Compound, Symmetry, Case, expt., Functional, Remark, Result
Ca(PF6)2, P-4m2, -, -, r2SCAN+rVV10, -, field gradient Vzz (Ca) -0.43 ×10²¹ V/m²; field gradient's asymmetry (Ca) 0.00; quadrupole coupling size (Ca) 0.425 MHz; highest NQR line (Ca) 0.091 MHz; field gradient Vzz (P) 0.42 ×10²¹ V/m²; field gradient's asymmetry (P) 0.57
PuMgF5, C2/c, -, -, r2SCAN+U, -, energy above hull 95 meV/atom; density 5.62 g/cm³
Ca2Pt3AlSi4, P-4m2, -, -, r²SCAN, -, volume 17.5 Å³ per atom
Nd4Na5Si4O16F, I-4, at T = 300 K, -, r²SCAN, -, lattice thermal conductivity 1.0 W/(m K); isotopically pure lattice thermal conductivity 1.0 W/(m K); lattice thermal conductivity in 100 nm grains 0.95 W/(m K); lattice thermal diffusivity 0.42 mm²/s; isochoric heat capacity 2.39 MJ/(m³ K)
sulvanite-type Cu3VSe4(100)/cubic BeSe(100) heterojunction, -, -, -, r2SCAN+rVV10 with HSE06 band edges, -, valence offset (film less substrate) -0.287 eV; conduction offset (film less substrate) -1.93 eV
Sc5RbTe4Se4, Cm, -, -, PET-OMat-S (machine-learned potential), -, shear modulus (Hill average) 17.83 GPa; Young's modulus (Hill average) 45.35 GPa; highest zone-centre vibration of the computed cell 273.8 cm⁻¹; energy of mixing from RbSc5Te8 and RbSc5Se8 in the C2/m structure 11.10 meV/atom; Poisson's ratio (Hill average) 0.272; longitudinal speed of sound in a polycrystal 3.521 km/s
TlI, Fm-3m, -, TlI (Cmcm): band gap = 2.8 eV, r2SCAN with spin–orbit coupling, -, r2SCAN gap with the coupling 1.96 eV
Y2La3Mg, P4/mmm, uniaxial strain ∥ [110]: -1.5%, -, GGA-PBEsol, -, lowest optical phonon at the zone centre (negative if imaginary) 49.38 cm⁻¹
tetragonal Si3Ge(110) [diamond structure (100)]/tetragonal BaO2(001) heterojunction, -, -, -, r2SCAN+rVV10 with HSE06 band edges, -, valence offset (film less substrate) 0.76 eV; conduction offset (film less substrate) -2.27 eV
GST-124 (GeSb2Te4), Pbam, electrons, -, HSE06 with spin–orbit coupling, -, highest power factor over relaxation time (300 K) 8.7 ×10¹⁰ W/(m K² s); highest power factor over relaxation time (600 K) 26 ×10¹⁰ W/(m K² s); highest power factor over relaxation time (900 K) 44 ×10¹⁰ W/(m K² s)
MgBa2C6O6N6, R-3, magnesium vacancy (VMg), -, HSE, further charges may be stable, transition level above valence band (-1/-2) 0.62 eV; transition level below conduction band (-1/-2) 5.07 eV
RhPt6Ag, P4/mmm, -, -, r²SCAN, -, absorption of a small sphere in water (400 to 700 nm) 11 μm²/μm³; absorption of a small sphere in water (700 to 1350 nm) 2.1 μm²/μm³
NiP2Se6, C2, -, -, r2SCAN with spin–orbit coupling, "The undoped crystal's own electrons and holes change the coefficient by 10 μV/K or more up to 10¹⁸ per cm³ at 300 K, up to 10²⁰ at 600 K and up to 10²¹ at 900 K, and the second set's often at heavier doping and lower temperature too. Those values, of which some even have their sign reversed, hang on the gap, and on giving electrons and holes the same relaxation time. r2SCAN usually makes a gap too narrow. HSE06 gives these bands a gap of 0.56 eV", undoped carriers of each sign (300 K) 8.3e+17 per cm³; undoped carriers of each sign (600 K) 2.7e+19 per cm³; undoped carriers of each sign (900 K) 1.3e+20 per cm³
GaV2C, R3m, -, -, r²SCAN, "metallic, and in good metals electrons carry most of the heat", electronic thermal conductivity by Wiedemann Franz at 300 K 38 W/(m K); bulk over shear modulus 1.42; longitudinal sound speed 7.52 km/s; transverse sound speed 4.53 km/s; mean sound speed 5.01 km/s; Debye temperature 656 K; minimum lattice thermal conductivity 1.8 W/(m K)
PtCu2Br5, P1, -, -, r2SCAN+rVV10, -, energy above hull 67 meV/atom; cohesive energy 3.03 eV/atom; density 6.02 g/cm³
In2Rh2Zr, P-3m1, -, -, r²SCAN, -, field gradient Vzz (In) -11.7 ×10²¹ V/m²; field gradient's asymmetry (In) 0.00; quadrupole coupling size (In) 219 MHz; highest NQR line (In) 36.6 MHz
"Ga0.3125Al0.6875N/AlN heterojunction, pseudomorphic on Al0.375Ga0.625N(10−10)", -, -, -, HSE06 with spin–orbit coupling, this method failed a lab check: barrier for holes, hole barrier from the first layer into the second 0.363 eV
wurtzite MgTe, P63mc, "Te vacancy, in the growth that favours it most", -, r2SCAN+rVV10 with HSE06 band edges, further charges may be stable, formation energy with Fermi level in mid gap 1.98 eV
rhombohedral LaFeO3, R-3c, "+2.4% biaxial strain in the (0001) plane, other dimensions held", -, PBEsol+DMFT, -, largest lasting moment of a d shell in the paramagnet 4.675 μB; largest instantaneous moment of a d shell 4.704 μB
Y5O7, C2/m, "+4.5% strain along [010], no Poisson relaxation", -, HSE, -, "density of states within about 0.4 eV of the Fermi level 0.129 states/eV per atom; energy relative to the unstrained cell 22.73 meV/atom; uniaxial stress, positive in tension 11.32 GPa"
Pd2SrB2C, I4/mmm, -, -, r²SCAN, -, states at the Fermi level per eV per atom of its element (Sr 4d) 0.24; states at the Fermi level per eV per atom of its element (Pd 4d) 0.25; states at the Fermi level per eV per atom of its element (B 2p) 0.21; states at the Fermi level per eV per atom of its element (C 2p) 0.056
PbBaSe2, Pmm2, -, -, r2SCAN+rVV10, -, "electrons per atom (filled shells, Ba 5p) 6.0; band centre from the valence band top (filled shells, Ba 5p) -11.98 eV; electrons per atom (filled shells, Pb 6s) 1.9; band centre from the valence band top (filled shells, Pb 6s) -7.21 eV; electrons per atom (filled shells, Pb 6p) 1.7; electrons per atom (filled shells, Se 4p) 5.0"
perovskite strontium hafnium sulfide, Pnma, "cobalt-on-hafnium substitution (CoHf), at the chemical potential limit most favorable to the defect", -, r2SCAN with HSE06 band edges, -, formation energy with Fermi level at valence band top (charge -3) 6.09 eV
CdSb2O6, P-31m, -, -, r2SCAN+rVV10, -, energy of formation -1.60 eV per atom
MoW2Se2S4, P-6m2, "(0001) face, S termination above W, S and Se, from the bulk band edges", -, HSE, -, surface electron affinity 4.04 eV
Al3FeTa2, P63/mmc, -, -, r²SCAN, -, largest spin moment within a sphere 2.19 μB; mean spin splitting in the top 1 eV of filled states 0.044 eV; mean spin splitting in the bottom 1 eV of empty states 0.054 eV; largest spin polarisation of a current 0.0 %; best other order less best altermagnet 33 meV per magnetic atom
CrRbSe2, P-3m1, -, -, GGA-PBEsol, -, net moment 0.75 μB per atom
InAl4P3Se3, Pmm2, -, -, GGA-PBEsol, -, volume 23.3 Å³ per atom
LiRb2SbF6, Fm-3m, -, -, HSE, -, calculated band gap 5.45 eV
Al2RhPt3Y2, P3m1, -, -, r2SCAN+rVV10, -, energy of formation -1.16 eV per atom
PdK2Te3O12, R-3m, -, -, r²SCAN, -, bulk over shear modulus 1.41; longitudinal sound speed 6.75 km/s; transverse sound speed 4.08 km/s; mean sound speed 4.51 km/s; Debye temperature 555 K; minimum lattice thermal conductivity 1.4 W/(m K)
ordered CdTe0.25S0.75, R3m, -, -, r2SCAN with spin–orbit coupling, "The undoped crystal's own electrons and holes change the coefficient by 10 μV/K or more up to 10¹⁹ per cm³ at 300 K, up to 10¹⁹ at 600 K and up to 10²⁰ at 900 K, and the second set's often at heavier doping and lower temperature too. Those values, of which some even have their sign reversed, hang on the gap, and on giving electrons and holes the same relaxation time. r2SCAN usually makes a gap too narrow. HSE06 gives these bands a gap of 0.37 eV", "undoped conductivity over relaxation time (a, 300 K) 0.59 ×10¹⁸ per Ω m s; undoped conductivity over relaxation time (a, 600 K) 1.7 ×10¹⁸ per Ω m s; undoped conductivity over relaxation time (a, 900 K) 3.0 ×10¹⁸ per Ω m s; undoped conductivity over relaxation time (c, 300 K) 0.29 ×10¹⁸ per Ω m s; undoped conductivity over relaxation time (c, 600 K) 0.96 ×10¹⁸ per Ω m s; undoped conductivity over relaxation time (c, 900 K) 1.8 ×10¹⁸ per Ω m s"